* AlNbF$_3$ (Pm-3m, no. 221), in the NbGaF$_3$ lattice: vdW-DF3-opt1 density of states within about 0.2 eV of the Fermi level 1.207 states/eV per atom